Simulation summary

[MACE-MPA-0 (machine-learned potential)] YCoRuGe2 (#119): unit cell volume (10 atoms) = 170.7 Å³, volume per atom = 17.07 Å³
[DFT-PBEsol] Ga7PAs2Sb4 (#160): unit cell volume (hexagonal axes) = 1078 Å³, number of atoms in the cell = 42
[r2SCAN+D3(BJ)-ATM] ordered HfZr5Al0.5Ga0.5Sb2 (#44): unit cell volume (36 atoms) = 783.3 Å³, volume per atom = 21.76 Å³
[DFT (r2SCAN)] Hf5CuGe3 (#193): unit cell volume (18 atoms) = 323.1 Å³, volume per atom = 17.95 Å³
[DFT-PBE] TiSnS4 (#74): unit cell volume (24 atoms) = 538.9 Å³, volume per atom = 22.46 Å³
[DFT-PBE] Ru2Ge3 (P-4c2): unit cell volume (Z = 4) = 313.0 Å³
[r2SCAN+rVV10] CaF2-type PtAl2: unit cell volume = 204.6 Å³, number of formula units Z = 4
[DFT-PBEsol] Bi2TiAlO6 (R3): unit cell volume (hexagonal axes, Z = 3) = 348.0 Å³
[DFT (r2SCAN)] ScNb3S6 (#182): unit cell volume (Z = 2) = 379.0 Å³
[DFT (LDA)] Ta3B2Al (#12): unit cell volume = 165.5 Å³, number of atoms in the cell = 12, volume per atom = 13.79 Å³
[DFT-PBEsol] Ag3PTe2S2 (#7): unit cell volume (Z = 2) = 404.0 Å³
[DFT-PBE] CSi2O6 (#21): unit cell volume (Z = 2) = 214.5 Å³, volume per atom = 11.92 Å³
[DFT-PBEsol] Nb2MoCN2 (#156): unit cell volume (6 atoms) = 63.10 Å³
[DFT (r2SCAN)] Y2CoTi2N5 (#2): unit cell volume = 226.0 Å³, number of atoms in the cell = 20
[r2SCAN-L] ZrTiPd2Cu2Al2 (P-4m2): unit cell volume = 121.3 Å³, number of atoms in the cell = 8
[DFT (r2SCAN)] Cs3AgMgSe2I2 (#119): unit cell volume (18 atoms) = 667.3 Å³, volume per atom = 37.07 Å³